Calculated properties

zinc-blende AlSb(110) contacted by monoclinic MoO2(10-1) / r2SCAN+rVV10 with HSE06 band edges (remark: this method failed a lab check: a barrier's change between two metals on one substrate) / electron barrier height: 0.96 eV / hole barrier height: 0.60 eV